Calculated properties

We ran r²SCAN on CuGa2Mg (Cmcm, orthorhombic) and found that its color coordinate L* is 85, its CIELAB red-green coordinate a* is -1, its CIELAB b* is -4 and its C* is 4. When PdPtZn (Cm) is calculated with r²SCAN, the color coordinate L* is 82, the CIELAB red-green coordinate a* is 1, the CIELAB b* is 5 and the C* is 5.